Co2Cr2NiPt3 in Fmmm, #69 | HSE06 (remark: doubtful: the cell isn't fully relaxed; another spin order may be lower) | total spin moment per formula unit 12.59 μB
CuMnNNi2 in P4/mmm, #123 | PBEsol+SOC (remark: not the ground state) | magnetic moment 3.72 μB/formula unit
Co5Pd in P4/mmm, #123 | r2SCAN | magnetic moment 9.56 μB per formula unit
Zr2TiVTe8 in C2/m | LDA (remark: another spin order may be lower) | net magnetic moment 1.35 μB per formula unit
NiRh2Se4 in C2/m, #12 | r2SCAN | total magnetic moment per formula unit 0.00 Bohr magnetons
Rh2Si in Pnma, #62 | B3LYP | net magnetic moment 0.31 μB/formula unit
Fe3Ta in Fm-3m, #225 | PBEsol | magnetic moment 4.99 μB/formula unit
Sr2ZnSn3 in P63/mmc | r2SCAN | magnetic moment per formula unit 0.00 μB
LiInSn2Sb4 in I-42m | r²SCAN+rVV10 | magnetic moment 0.00 μB per formula unit
BBaNaO3 in C2/m, #12 | r²SCAN+rVV10 | net magnetic moment 0.00 μB/formula unit
Co2CuO4Sr in P4/mmm, #123 | PBEsol (remark: another spin order may be lower) | total spin moment per formula unit 5.01 μB
CsCeSnS4 in P21/m | r²SCAN+rVV10 | total spin moment 0.00 μB per formula unit